Calculations on monoclinic Fe3Pd4 intermetallic (C2/m) with DFT (r2SCAN) yield a cell volume of 195.2 Å³ and a number of formula units Z of 2. Calculations on monoclinic strontium tantalum oxide Sr2Ta3O8 (C2/m) with DFT (r2SCAN) yield a unit cell volume of 376.5 Å³ and a number of formula units Z of 2. Calculations on orthorhombic Mn2PtAg intermetallic (F222) with SOGGA11 yield a unit cell volume (Z = 4) of 256.6 Å³. Calculations on tetragonal Nb2Au3 intermetallic (I4/mmm) with DFT (r2SCAN) yield a unit-cell volume of 174.3 Å³ and a number of formula units Z of 2. Calculations on orthorhombic manganese germanide Mn8Ge (Fmmm) with DFT (r2SCAN) yield a cell volume V of 531.7 Å³, a number of formula units Z of 4 and a volume per atom of 14.77 Å³. With DFT (PBEsol), we obtain for TiNiSi (F-43m) a unit cell volume (12 atoms) of 167.8 Å³. With GFN1-xTB (tight binding), we obtain for monoclinic CSi2N4 (P21/m) a cell volume V (14 atoms) of 130.9 Å³ and a volume per atom of 9.353 Å³. Calculations on monoclinic tungsten rhodium arsenide WRh3As5 (P21/m) with r2SCAN+rVV10 yield a cell volume of 1206 Å³ and a number of formula units Z of 8. Calculations on monoclinic Mg4Pt3AuAl2 intermetallic (C2) with PET-OMat-S (machine-learned potential) yield a cell volume V (20 atoms) of 361.1 Å³. Calculations on K4HfZrF12 (C2) with DFT (PBEsol) yield a volume of the unit cell of 512.6 Å³ and a number of formula units Z of 2. With DFT (LDA), we obtain for Cd5Se4Te (I-4m2) a unit cell volume of 558.5 Å³, a number of atoms in the cell of 20 and a volume per atom of 27.93 Å³. With r2SCAN+SOC, we obtain for monoclinic ordered Ti2In0.5Ga0.5 (C2/m) a unit cell volume (12 atoms) of 206.8 Å³. Calculations on orthorhombic barium silver oxide Ba3Ag2O5 (Pbca) with DFT (r2SCAN) yield a unit-cell volume of 1421 Å³ and a number of formula units Z of 8. Calculations on triclinic C19H12BrN (P-1) with r2SCAN+rVV10 yield a unit cell volume of 653.4 Å³ and a number of formula units Z of 2. Calculations on orthorhombic yttrium platinum germanide YPtGe2 (Immm) with DFT (r2SCAN) yield a conventional cell volume (32 atoms) of 617.9 Å³ and a volume per atom of 19.31 Å³. Calculations on Cd6HfO8 (Fm-3m) with DFT (r2SCAN) yield a conventional cell volume of 827.3 Å³, a number of atoms in the cell of 60 and a volume per atom of 13.79 Å³. With r2SCAN+rVV10, we obtain for rhombohedral MgSb2Te4 (R-3m) a unit cell volume (hexagonal axes, 21 atoms) of 654.6 Å³ and a volume per atom of 31.17 Å³. With TM, we obtain for Li3PTe4 (I-42m) a volume of the unit cell of 456.2 Å³ and a number of atoms in the cell of 16. Calculations on rhombohedral zirconium sulfide ZrS2 (R-3m) with rVV10 yield a volume of the conventional unit cell (hexagonal axes) of 225.1 Å³, a number of formula units Z of 3 and a volume per atom of 25.01 Å³. With PET-OMat-S (machine-learned potential), we obtain for tetragonal TiMoAl6 intermetallic (P4/mmm) a cell volume V of 123.2 Å³ and a number of atoms in the cell of 8. With r2SCAN+rVV10, we obtain for orthorhombic rubidium lithium antimonide RbLi2Sb (Pmmn) a conventional cell volume (8 atoms) of 232.6 Å³ and a volume per atom of 29.08 Å³. Calculations on nickeline (NiAs) with DFT (r2SCAN) yield a volume of the conventional unit cell of 56.36 Å³, a number of formula units Z of 2 and a volume per atom of 14.09 Å³. Calculations on tetragonal KPdSn3 intermetallic (I4mm) with DFT (r2SCAN) yield a unit-cell volume (Z = 2) of 269.5 Å³. With PET-OMat-S+D3(BJ) (machine-learned potential), we obtain for trigonal strontium magnesium hydride SrMg2H6 (P-31m) a unit cell volume (Z = 1) of 113.9 Å³. Calculations on ZrP2Se6 (R3) with r2SCAN+rVV10 yield a volume of the unit cell (hexagonal axes, 27 atoms) of 733.0 Å³ and a volume per atom of 27.15 Å³. Calculations on LaCoPt2Al2 (Cccm) with DFT (PBEsol) yield a unit cell volume of 406.0 Å³ and a number of atoms in the cell of 24. With PET-OMat-S (machine-learned potential), we obtain for cubic WRu2Al intermetallic (Fm-3m) a unit cell volume (Z = 4) of 229.6 Å³. With hybrid DFT (HSE06), we obtain for tetragonal CeRhIn5 intermetallic (P4/mmm) a cell volume V (7 atoms) of 165.8 Å³. With vdW-DF-cx, we obtain for TaCuZn2 (P4mm) a volume of the conventional unit cell of 55.91 Å³ and a number of atoms in the cell of 4. With DFT (r2SCAN), we obtain for rhombohedral Ba4AsO6 (R-3c) a volume of the conventional unit cell (hexagonal axes, Z = 6) of 1173 Å³. With DFT (r2SCAN), we obtain for rhombohedral gadolinium palladium arsenide GdPdAs (R3m) a unit cell volume (hexagonal axes, 27 atoms) of 564.0 Å³ and a volume per atom of 20.89 Å³. Calculations on TaNbCN (P3m1) with PET-MAD-S 1.6 (machine-learned potential) yield a cell volume V of 54.57 Å³ and a number of atoms in the cell of 4.